Simulation summary

Task: estimate the r2SCAN+rVV10 result for BiGaIn2 (space group P2_1/m).
Answer: abs(CQ) for Bi 296 MHz and max. NQR freq. (Bi) 49.0 MHz

Task: estimate the DFT-r2SCAN result for CaGaO2Br (space group C2/m).
Answer: abs(CQ) for Ga 28.9 MHz, max. NQR freq. (Ga) 14.7 MHz, electric field gradient Vzz at Br -5.24 ×10²¹ V/m², η of the EFG at Br 0.64, abs(CQ) for Br 39.1 MHz and max. NQR freq. (Br) 20.9 MHz

Task: estimate the DFT-r2SCAN result for AgNiCa2N (space group P4/mmm).
Answer: abs(CQ) for N 0.209 MHz and max. NQR freq. (N) 0.156 MHz

Task: estimate the DFT-r2SCAN result for BiMgSc2 (space group P4/mmm).
Answer: abs(CQ) for Mg 8.01 MHz, max. NQR freq. (Mg) 2.40 MHz, electric field gradient Vzz at Bi 28.0 ×10²¹ V/m², η of the EFG at Bi 0.00, abs(CQ) for Bi 286 MHz and max. NQR freq. (Bi) 47.7 MHz

Task: estimate the DFT-r2SCAN result for GaInCo2 (space group P4/mmm).
Answer: abs(CQ) for In 11.9 MHz, max. NQR freq. (In) 1.95 MHz, electric field gradient Vzz at Ga -1.29 ×10²¹ V/m², η of the EFG at Ga 0.02, abs(CQ) for Ga 5.33 MHz and max. NQR freq. (Ga) 2.66 MHz

Q: What does DFT-r2SCAN give for Ni4TaHf (space group Imma)?
A: The abs(CQ) for Ta is 322 MHz and the max. NQR freq. (Ta) is 67.2 MHz.

Task: estimate the DFT-r2SCAN result for ZnPd5Mg2Si2 (space group P4/mbm).
Answer: abs(CQ) for Zn 5.42 MHz, max. NQR freq. (Zn) 1.62 MHz, electric field gradient Vzz at Si -1.06 ×10²¹ V/m² and η of the EFG at Si 0.11

Task: estimate the r2SCAN+rVV10 result for ZnLuCsS3 (space group Cmcm).
Answer: abs(CQ) for Lu 731 MHz, max. NQR freq. (Lu) 154 MHz, electric field gradient Vzz at Zn -4.45 ×10²¹ V/m², η of the EFG at Zn 0.06, abs(CQ) for Zn 13.1 MHz and max. NQR freq. (Zn) 3.93 MHz

Task: estimate the DFT-r2SCAN result for Fe10ZrSc (space group Pmmm).
Answer: abs(CQ) for Zr 43.1 MHz and max. NQR freq. (Zr) 12.9 MHz

Task: estimate the DFT-r2SCAN result for stannite-type SnMgCu2S4.
Answer: abs(CQ) for S 19.7 MHz and max. NQR freq. (S) 9.88 MHz

Q: What does DFT-r2SCAN give for Nb2TaTi8 (space group C2/m)?
A: The abs(CQ) for Nb is 42.6 MHz and the max. NQR freq. (Nb) is 6.92 MHz.

Q: What does DFT-r2SCAN give for CdPdEu (space group Pnma)?
A: The abs(CQ) for Pd is 117 MHz, the max. NQR freq. (Pd) is 31.9 MHz, the electric field gradient Vzz at Cd is -3.79 ×10²¹ V/m² and the η of the EFG at Cd is 0.05.

Q: What does DFT-r2SCAN give for PdHf (space group Cmcm)?
A: The abs(CQ) for Pd is 168 MHz and the max. NQR freq. (Pd) is 49.5 MHz.

Task: estimate the DFT-r2SCAN result for TiZrSbAs (space group P-6m2).
Answer: abs(CQ) for Ti 8.87 MHz, max. NQR freq. (Ti) 1.90 MHz, electric field gradient Vzz at As 2.37 ×10²¹ V/m², η of the EFG at As 0.00, abs(CQ) for As 17.8 MHz and max. NQR freq. (As) 8.90 MHz

Q: What does DFT-r2SCAN give for Ba2Ag3Zn4In (space group P-4m2)?
A: The abs(CQ) for In is 114 MHz and the max. NQR freq. (In) is 19.0 MHz.

Q: What does r2SCAN+rVV10 give for BiBaBSe4 (space group P2_1/m)?
A: The abs(CQ) for Bi is 235 MHz, the max. NQR freq. (Bi) is 38.8 MHz, the electric field gradient Vzz at B is 0.34 ×10²¹ V/m², the η of the EFG at B is 0.86, the abs(CQ) for B is 0.330 MHz and the max. NQR freq. (B) is 0.184 MHz.